With r2SCAN, we obtain for Cu2Ta4O11 in C2/c a net magnetization of 0.00 Bohr magnetons per atom. With r2SCAN, we obtain for hafnium zirconate in P-1 a net magnetization of 0.00 Bohr magnetons per atom. With r2SCAN+rVV10, we obtain for BaCeCuSe2S in Cmcm a net magnetization of 0.00 Bohr magnetons per atom. Calculations on BaInCrF6 in P3m1 with r2SCAN+U yield a net magnetization of 0.33 Bohr magnetons per atom. Calculations on ScTaRuIr in F-43m with r2SCAN yield a net magnetization of 0.14 Bohr magnetons per atom. With r2SCAN+rVV10, we obtain for La2Th3 in R-3m a net magnetization of 0.00 Bohr magnetons per atom. Calculations on Sc3Hf2TaCo6 in Cmmm (on the lattice of Sc3Hf2TaIr6) with r2SCAN yield a net magnetization of 0.37 Bohr magnetons per atom. With r2SCAN+U, we obtain for AuV2O6 in C2/c a net magnetization of 0.00 Bohr magnetons per atom. With r2SCAN+U, we obtain for Co2(TeO3)F2 in Pnma a net magnetization of 0.00 Bohr magnetons per atom. With r2SCAN+U+rVV10, we obtain for Tl4MnI7 in P21/m a net magnetization of 0.42 Bohr magnetons per atom. With r2SCAN, we obtain for CoNiCu in P4/nmm a net magnetization of 0.80 Bohr magnetons per atom. With r2SCAN+rVV10, we obtain for NaSrCu2Sb2 in P-3m1 a net magnetization of 0.00 Bohr magnetons per atom. Calculations on Ba2LaN2 in R-3m with r2SCAN yield a net magnetization of 0.00 Bohr magnetons per atom. With r2SCAN, we obtain for Sc2CuGa8 in P4/mmm a net magnetization of 0.00 Bohr magnetons per atom. With PBEsol, we obtain for TiCo2PtAl2 in Amm2 (on the lattice of TiCo2NiAl2) a net magnetization of 0.05 Bohr magnetons per atom. Calculations on Ba4PdCu in P2/m with r2SCAN+rVV10 yield a net magnetization of 0.09 Bohr magnetons per atom.